DFT results

crystal & symmetry & theory & result \\
\hline
GaAlNP & P-4m2, no. 115 & LDA & unit-cell volume 118.0 Å³; number of formula units Z 2 \\
Ir$_2$Ag$_2$AlAs (iridium silver aluminum arsenide) & P4mm, no. 99 & PBEsol & unit-cell volume (6 atoms) 99.32 Å³; volume per atom 16.55 Å³ \\
1T-tantalum disulphide & - & r2SCAN+rVV10 & unit-cell volume 58.44 Å³; number of atoms in the cell 3 \\
Ba$_{24}$LaO$_{25}$ (barium lanthanum oxide) & I4/m, no. 87 & r²SCAN & unit-cell volume 2108 Å³; number of formula units Z 2; volume per atom 21.08 Å³ \\
scrutinyite-type tin(IV) oxide & - & rev-vdW-DF2 & unit-cell volume 149.6 Å³; number of formula units Z 4; volume per atom 12.47 Å³ \\
GeC & R3m & PBEsol & unit-cell volume (hexagonal axes, Z = 15) 356.1 Å³ \\
AlCu & P4/mmm & PET-OMat-S (machine-learned potential) & unit-cell volume 26.68 Å³; number of atoms in the cell 2 \\
Cu$_2$Au$_2$Sn intermetallic & P4/mbm, no. 127 & r²SCAN & unit-cell volume (10 atoms) 164.1 Å³ \\
CdMg$_2$S$_2$Se & R3m, no. 160 & r²SCAN & unit-cell volume (hexagonal axes, 18 atoms) 443.4 Å³; volume per atom 24.63 Å³ \\
BaLaN (barium lanthanum nitride) & P4/nmm, no. 129 & r²SCAN & unit-cell volume 193.3 Å³; number of formula units Z 2 \\
dirubidium molybdate & C2/m, no. 12 & r²SCAN & unit-cell volume (28 atoms) 566.7 Å³ \\
calcium metatantalate & P-31m, no. 162 & PBE0 & unit-cell volume 120.4 Å³; number of atoms in the cell 9 \\
HfZrAsP & R3m, no. 160 & r²SCAN & unit-cell volume (hexagonal axes, 12 atoms) 229.4 Å³ \\
Ca2MgO3 & Immm & r2SCAN+D3(BJ) & unit-cell volume (12 atoms) 146.2 Å³ \\
Ba$_3$LaY$_3$O$_9$ (barium lanthanum yttrium oxide) & R3, no. 146 & r²SCAN & unit-cell volume (hexagonal axes, Z = 3) 853.3 Å³ \\
barium bromide iodide & F-43m, no. 216 & vdW-DF & unit-cell volume 531.1 Å³; number of atoms in the cell 12; volume per atom 44.26 Å³ \\
Fr$_2$AgBiBr$_6$ (francium silver bismuth bromide) & Fm-3m, no. 225 & r²SCAN & unit-cell volume 1475 Å³; number of atoms in the cell 40 \\
Hg2TeI & Cmcm & r2SCAN+D3 & unit-cell volume (32 atoms) 1145 Å³ \\
Nb2TiTaO8 & Cm & PET-OMat-S (machine-learned potential) & unit-cell volume (24 atoms) 327.1 Å³; volume per atom 13.63 Å³ \\
naquite (iron monosilicide) & - & LDA & unit-cell volume (Z = 4) 83.86 Å³ \\
Ca7CrSn4Se16 & C2/m & HSEsol & unit-cell volume (Z = 2) 1494 Å³ \\
L10 NiPt & P4/mmm, no. 123 & SevenNet-0 (machine-learned potential) & unit-cell volume 26.77 Å³; number of formula units Z 1 \\
Rb2Pb(SeO3)2 & R-3m & r2SCAN+rVV10 & unit-cell volume (hexagonal axes, 33 atoms) 611.2 Å³ \\
TaBGe$_2$ & P3m1, no. 156 & PBEsol & unit-cell volume 66.65 Å³; number of formula units Z 1 \\